{"formula": "LaNiB3O7", "sg": "Cmme", "case": "at 600 K", "xc": "r2SCAN+U", "frequency below which heat is carried in 100 nm grains (50%) [cm-1]": 180, "frequency below which heat is carried in 100 nm grains (90%) [cm-1]": 686}
{"formula": "Ag3O12Pd4Y", "sg": "Im-3, no. 204", "xc": "r2SCAN meta-GGA", "interband ε2 (0.5 eV)": 22, "interband ε2 (0.75 eV)": 6.4, "interband ε2 (1 eV)": 4.7, "interband ε2 (1.25 eV)": 7.4, "interband ε2 (1.5 eV)": 10, "interband ε2 (2 eV)": 13}